PrPd₂As₂ (No. 139) was studied in DFT (r2SCAN), where its phonon cutoff energy equals 30 meV.

HfGeS (P4/nmm) was studied in DFT (r2SCAN), where its phonon cutoff energy equals 40 meV.